{"compound": "Ag2CaSi2", "space_group": "I4/mmm", "method": "DFT-r2SCAN", "bulk modulus K [GPa]": 84}
{"compound": "AlMgPd2", "space_group": "P4/mmm", "method": "PET-OMAD-S (machine-learned potential)", "bulk modulus K [GPa]": 128}
{"compound": "AgCo2Se4", "space_group": "Fd-3m", "method": "DFT-r2SCAN", "bulk modulus K [GPa]": 92}
{"compound": "N4Ti3V2", "space_group": "C2/m", "method": "DFT-r2SCAN", "bulk modulus K [GPa]": 257}
{"compound": "Ra2CuO2Cl", "space_group": "R-3m", "method": "r2SCAN+rVV10", "bulk modulus K [GPa]": 46}
{"compound": "AlBiIn2S6", "space_group": "C2/c", "method": "r2SCAN+rVV10", "bulk modulus K [GPa]": 36}
{"compound": "AgCa2CuLa2P4", "space_group": "Cm", "method": "MACE-MPA-0 (machine-learned potential)", "bulk modulus K [GPa]": 49}
{"compound": "MgPd5S", "space_group": "P4/mmm", "method": "DFT-r2SCAN", "bulk modulus K [GPa]": 149}
{"compound": "ordered ZnSe0.8S0.2", "space_group": "I-4m2", "method": "DFT-r2SCAN", "bulk modulus K [GPa]": 68}
{"compound": "AuNi4Tb", "space_group": "F-43m", "method": "DFT-r2SCAN", "bulk modulus K [GPa]": 161}
{"compound": "CsRbZn8Sb2Te6O32", "space_group": "P-1", "method": "DFT-r2SCAN", "bulk modulus K [GPa]": 109}
{"compound": "NaCaIrH6", "space_group": "F-43m", "method": "DFT-r2SCAN", "bulk modulus K [GPa]": 47}
{"compound": "CsGaP2", "space_group": "P2_1", "method": "DFT-r2SCAN", "bulk modulus K [GPa]": 35}
{"compound": "BaCa2MgO8Si2", "space_group": "P-3m1", "method": "DFT-r2SCAN", "bulk modulus K [GPa]": 116}
{"compound": "Ni5TeZn", "space_group": "P4/mmm", "method": "DFT-r2SCAN", "bulk modulus K [GPa]": 161}
{"compound": "Cu5Ge2S7", "space_group": "C2", "method": "DFT-r2SCAN", "bulk modulus K [GPa]": 85}
{"compound": "CoCuSc2Sn2", "space_group": "P3m1", "method": "DFT-r2SCAN", "bulk modulus K [GPa]": 88}
{"compound": "Bi2Ru8ScZr5", "space_group": "P4/mmm", "method": "r2SCAN+rVV10", "bulk modulus K [GPa]": 192}
{"compound": "FeNi3", "space_group": "I4/mmm", "method": "DFT-r2SCAN", "bulk modulus K [GPa]": 209}
{"compound": "BaCo4Ge6", "space_group": "I-42m", "method": "DFT-r2SCAN", "bulk modulus K [GPa]": 120}
{"compound": "C10H15N3O8", "space_group": "P1", "method": "r2SCAN+rVV10", "bulk modulus K [GPa]": 25}
{"compound": "Cu3FePd4", "space_group": "P4/mmm", "method": "DFT-r2SCAN", "bulk modulus K [GPa]": 176}
{"compound": "Cu2O2Ra", "space_group": "I4_1/amd", "method": "DFT-r2SCAN", "bulk modulus K [GPa]": 73}
{"compound": "FKNb2O6Sr", "space_group": "Immm", "method": "DFT-r2SCAN", "bulk modulus K [GPa]": 77}